compound, space group, functional, result
Mg2Pd3P, R-3m, DFT (r2SCAN), energy above hull 56 meV/atom; cohesive energy 3.83 eV/atom; states at Fermi level 0.50 per eV per atom; unenhanced Sommerfeld coefficient 7.14 mJ/(mol K²); density 6.98 g/cm³
ScHfZr2P4, P2/m, DFT (r2SCAN), energy above hull 29 meV/atom; cohesive energy 5.96 eV/atom; states at Fermi level 0.40 per eV per atom; unenhanced Sommerfeld coefficient 7.44 mJ/(mol K²); density 5.99 g/cm³; formation energy with spin-orbit coupling -1.541 eV/atom
NiCl6F2, C2/m, r²SCAN+U+rVV10, energy above hull 159 meV/atom; states at Fermi level 0.29 per eV per atom; unenhanced Sommerfeld coefficient 6.21 mJ/(mol K²); density 2.82 g/cm³
Pd6As2Se, C2/m, DFT (r2SCAN), energy above hull 90 meV/atom; cohesive energy 3.94 eV/atom; states at Fermi level 0.44 per eV per atom; unenhanced Sommerfeld coefficient 9.36 mJ/(mol K²); density 9.83 g/cm³
RhZn6, Fm-3m, DFT (r2SCAN), energy above hull 45 meV/atom; cohesive energy 2.25 eV/atom; states at Fermi level 0.30 per eV per atom; unenhanced Sommerfeld coefficient 4.90 mJ/(mol K²); density 7.90 g/cm³
Zr2MnIr, P4/mmm, DFT (r2SCAN), energy above hull 131 meV/atom; cohesive energy 5.92 eV/atom; states at Fermi level 0.64 per eV per atom; unenhanced Sommerfeld coefficient 6.04 mJ/(mol K²); density 9.83 g/cm³; formation energy with spin-orbit coupling -0.479 eV/atom
LaRhAl11, C2/m, DFT (r2SCAN), energy above hull 35 meV/atom; cohesive energy 4.10 eV/atom; states at Fermi level 0.37 per eV per atom; unenhanced Sommerfeld coefficient 11.3 mJ/(mol K²); density 4.01 g/cm³
Zr4Ru5Sn, P4/mmm, DFT (r2SCAN), energy above hull 71 meV/atom; cohesive energy 6.37 eV/atom; states at Fermi level 0.19 per eV per atom; unenhanced Sommerfeld coefficient 4.4 mJ/(mol K²); density 9.58 g/cm³; formation energy with spin-orbit coupling -0.622 eV/atom
Pt5InGe, P4/mmm, DFT (r2SCAN), energy above hull 0.0 meV/atom; cohesive energy 5.41 eV/atom; states at Fermi level 0.43 per eV per atom; unenhanced Sommerfeld coefficient 7.00 mJ/(mol K²); density 16.88 g/cm³; formation energy with spin-orbit coupling -0.408 eV/atom
Mn4Se3S2, C2/m, DFT (r2SCAN), energy above hull 54 meV/atom; cohesive energy 3.81 eV/atom; states at Fermi level 0.32 per eV per atom; unenhanced Sommerfeld coefficient 6.75 mJ/(mol K²); density 4.86 g/cm³
Sc2Zn17, R-3m, DFT (r2SCAN), energy above hull 0.0 meV/atom; cohesive energy 1.95 eV/atom; states at Fermi level 0.23 per eV per atom; unenhanced Sommerfeld coefficient 10.5 mJ/(mol K²); density 7.05 g/cm³
Ti5CuGa4, P4/mmm, DFT (r2SCAN), energy above hull 31 meV/atom; cohesive energy 4.31 eV/atom; states at Fermi level 0.49 per eV per atom; unenhanced Sommerfeld coefficient 11.7 mJ/(mol K²); density 6.35 g/cm³